Computed values

1. Fe8VO4(PO4)7 (P1): r2SCAN+U K0 6 GPa
2. Y2UFe6Ru3B6 (R-3m): DFT (r2SCAN) K0 151 GPa
3. SnFe2MnC (C2/m): DFT (r2SCAN) K0 130 GPa
4. Na2ZnSnSeS3 (Cm): PET-OMat-S (machine-learned potential) K0 35 GPa
5. Al3TiHf2C2 (P3m1): PET-OMat-S (machine-learned potential) K0 116 GPa
6. InFe2Y4Ge4 (C2/m): DFT (r2SCAN) K0 86 GPa
7. Ni2CeO4 (P4/nmm): r2SCAN+U K0 167 GPa
8. Sn6Mn6Y (P6/mmm): DFT (r2SCAN) K0 58 GPa